C14H18Cl2HgN2 (P-4b2) / r2SCAN+rVV10 / energy above the convex hull: 165 meV per atom / cohesive energy of the solid: 4.55 eV per atom / calculated density: 2.13 g/cc / DFT+SOC formation energy: -0.150 eV per atom
α-bismuth tantalate / DFT (r2SCAN) / energy above the convex hull: 0.0 meV per atom / cohesive energy of the solid: 6.03 eV per atom / calculated density: 9.06 g/cc / DFT+SOC formation energy: -2.347 eV per atom [measured: BiTaO4 (phase not stated): density 9.149 g/cm³ (from XRD lattice parameters)]
I6 Mn1 Pb1 Rb2 (R-3) / r2SCAN+U+rVV10 / energy above the convex hull: 43 meV per atom / calculated density: 4.72 g/cc / DFT+SOC formation energy: -1.095 eV per atom
Rb4CmF10 (P-1) / DFT (r2SCAN) / energy above the convex hull: 21 meV per atom / cohesive energy of the solid: 3.84 eV per atom / calculated density: 4.37 g/cc / DFT+SOC formation energy: -2.827 eV per atom